DFT results

Q: What does r2SCAN meta-GGA give for a (011)-oriented surface of Bi<sub>3</sub>IrO<sub>7</sub> [Cmcm, orthorhombic] (terminated by O over 2 O)?
A: The outward shift δz of outer O atoms with respect to mid-slab is -0.03 angstrom.

Q: What does r2SCAN meta-GGA give for GaN<sub>2</sub>SnV<sub>4</sub> [P-6m2, hexagonal]?
A: The bulk modulus is 122 GPa.

Q: What does r2SCAN meta-GGA give for HfPd<sub>9</sub>Sn<sub>2</sub> [P4/mmm, tetragonal]?
A: The mean Bader charge on hafnium atoms is 1.86 e, the mean Bader charge on palladium atoms is -0.40 e and the mean Bader charge on tin atoms is 0.85 e.

Task: estimate the r2SCAN + spin-orbit coupling result for conduction electrons in eta-carbide CCr<sub>3</sub>Nb<sub>3</sub> (remark: The undoped crystal's own electrons and holes change the coefficient by 10 μV/K or more up to 10²¹ per cm³ at 300 K, up to 10²¹ at 600 K and up to 10²¹ at 900 K, and the second set's often at heavier doping and lower temperature too. Those values hang on the overlap, and on giving electrons and holes the same relaxation time. r2SCAN can close a real gap. HSE06 gives these bands no gap).
Answer: (S²σ/τ)_max at T = 300 K 5.1 ×10¹⁰ W/(m K² s), (S²σ/τ)_max at T = 600 K 4.3 ×10¹⁰ W/(m K² s) and (S²σ/τ)_max at T = 900 K 2.7 ×10¹⁰ W/(m K² s)

Task: estimate the r2SCAN meta-GGA result for AlBaFO<sub>4</sub>Sr<sub>2</sub> [I4/mcm, tetragonal].
Answer: frequency of the strongest IR mode 181 cm-1, absolute infrared intensity of the most intense band 1426 km/mol, total infrared absorption intensity 4914 km/mol and maximum polar LO phonon wavenumber 796 cm-1

Task: estimate the r2SCAN meta-GGA result for Li4Ta3NbO12 [R3].
Answer: frequency of the strongest IR mode 580 cm-1, absolute infrared intensity of the most intense band 7416 km/mol, total infrared absorption intensity 29552 km/mol and maximum polar LO phonon wavenumber 911 cm-1

Q: What does DFT (PBEsol) give for Ag<sub>2</sub>Cu<sub>3</sub>Ru [P3m1, trigonal] ((0001) biaxial strain, ε = -1.2%)?
A: The strain perpendicular to the (0001) plane is 0.890 %.

Task: estimate the r2SCAN shifted to the HSE06 gap result for O<sub>11</sub>RaTa<sub>2</sub>V<sub>2</sub> [R-3m, rhombohedral].
Answer: energy at which direct absorption first reaches 1 per micrometre 4.51 eV, calculated absorption onset relative to the band gap 0.40 eV, energy at which direct absorption first reaches 10 per micrometre 4.83 eV, α<sub>dir</sub>(589 nm) 0.00 per μm and ideal solar cell efficiency for a 0.5 μm thick absorber with direct absorption only 0.0 %

Q: What does HSE06 hybrid DFT give for Cu at an interstitial site (Cu<sub>i</sub>) in zinc-blende indium monophosphide?
A: The (+/0) charge transition level below the CBM is 0.00 eV.

Task: estimate the DFT-LDA result for Pb2AlBiO6 [Fm-3m] (remark: doubtful: it includes the strain energy of another functional's geometry).
Answer: E<sub>f</sub> -1.69 eV/atom

Q: What does r2SCAN+rVV10 give for Br<sub>2</sub>NbS<sub>2</sub> [P-1, triclinic] (calculated at 300 K)?
A: The frequency at which the normalised accumulated lattice thermal conductivity for 100 nm crystallites reaches 50% is 50 cm-1 and the frequency at which the normalised accumulated lattice thermal conductivity for 100 nm crystallites reaches 90% is 108 cm-1.

Task: estimate the HSE12s result for B8 aluminum monophosphide (at 2 GPa).
Answer: wavenumber of the lowest-lying optical phonon at the Brillouin zone centre (negative if imaginary) 193.6 cm-1

Task: estimate the r2SCAN meta-GGA result for FeNiP6 [C2/m].
Answer: ω<sub>p</sub> 0.77 eV, Fermi velocity v<sub>F</sub> (rms) 2.64 ×10⁵ m/s, ρ<sub>0</sub> × λ 245 ×10⁻¹⁶ Ω m², plasma frequency along the direction where it is lowest 0.57 eV, largest principal value of ω<sub>p</sub> 0.94 eV and resistivity–mean free path product along the best axis 170 ×10⁻¹⁶ Ω m²

Task: estimate the r2SCAN+rVV10 result for a neutral vacant Se site (VSe) in GaSe<sub>2</sub>Y [R-3m, rhombohedral] (Se-rich conditions).
Answer: E<sub>f</sub> 3.90 eV

Q: What does r2SCAN+rVV10 give for BaCa2Se3 [P-3m1] (at 300 K)?
A: The κ<sub>L</sub> along a is 5.2 W/(m K), the phonon thermal conductivity along b is 5.2 W/(m K) and the κ<sub>L</sub>,c is 4.6 W/(m K).

Q: What does r2SCAN+rVV10 give for Ga<sub>2</sub>SSe<sub>2</sub> [I4<sub>1</sub>md, tetragonal] (calculated at 600 K)?
A: The a-axis κ<sub>ph</sub> within one 100 nm crystallite is 1.0 W/(m K), the grain-interior phonon thermal conductivity parallel to b at 100 nm grain size is 1.0 W/(m K) and the lattice thermal conductivity along the c axis within a single 100 nm grain is 0.74 W/(m K).

Q: What does r2SCAN meta-GGA give for Au<sub>2</sub>Ga<sub>3</sub>Mg<sub>3</sub> [Cmcm, orthorhombic]?
A: The density of states at the Fermi level with spin-orbit coupling is 0.30 per eV per atom.

Q: What does DFT (PBEsol) give for NbRbS<sub>3</sub> [Amm2, orthorhombic]?
A: The G<sub>Hill</sub> is 17.62 GPa, the Hill-averaged Young's modulus is 46.32 GPa, the Poisson's ratio (Hill) is 0.315, the longitudinal acoustic velocity (polycrystalline average) is 4.099 km/s, the transverse wave speed c<sub>T</sub> in a polycrystalline solid is 2.132 km/s and the Debye temperature Θ<sub>D</sub> from the average sound velocity is 247.9 K.

Task: estimate the r2SCAN meta-GGA result for YZr<sub>8</sub> [I4/mmm, tetragonal].
Answer: ω<sub>p</sub> 4.41 eV, Fermi velocity v<sub>F</sub> (rms) 3.36 ×10⁵ m/s, ρ<sub>0</sub> × λ 9.27 ×10⁻¹⁶ Ω m², plasma frequency along the direction where it is lowest 4.20 eV, largest principal value of ω<sub>p</sub> 4.81 eV and resistivity–mean free path product along the best axis 7.96 ×10⁻¹⁶ Ω m²

Task: estimate the r2SCAN meta-GGA result for Al<sub>4</sub>Ga<sub>4</sub>Mg<sub>3</sub> [Immm, orthorhombic].
Answer: single-crystal elastic constant C11 91.0 GPa, single-crystal elastic constant C12 52.7 GPa, single-crystal elastic constant C13 47.4 GPa, single-crystal elastic constant C22 67.6 GPa, single-crystal elastic constant C23 69.6 GPa and single-crystal elastic constant C33 97.4 GPa

Q: What does r2SCAN+rVV10 give for InS<sub>3</sub>Sc [P2<sub>1</sub>/m, monoclinic] (calculated at 300 K)?
A: The frequency at which the normalised accumulated lattice thermal conductivity for 100 nm crystallites reaches 50% is 59 cm-1 and the frequency at which the normalised accumulated lattice thermal conductivity for 100 nm crystallites reaches 90% is 227 cm-1.

Q: What does r2SCAN meta-GGA give for Sn<sub>2</sub>Th [Cmcm, orthorhombic] (remark: metallic, and in good metals electrons carry most of the heat)?
A: The K/μ is 1.78, the longitudinal sound velocity is 3.83 km/s, the transverse wave speed c<sub>T</sub> is 2.17 km/s, the v<sub>m</sub> is 2.41 km/s, the Θ<sub>D</sub> is 235 K and the theoretical minimum κ<sub>L</sub> is 0.49 W/(m K).

Task: estimate the AM05 result for Sc<sub>8</sub>Se<sub>3</sub>Sn<sub>4</sub>Te [R-3m, rhombohedral].
Answer: calculated bandgap 0.00 eV

Task: estimate the r2SCAN meta-GGA result for CoNi<sub>2</sub>Zn<sub>3</sub> [Cmmm, orthorhombic].
Answer: single-crystal elastic constant C44 119 GPa, single-crystal elastic constant C55 123 GPa and single-crystal elastic constant C66 74.5 GPa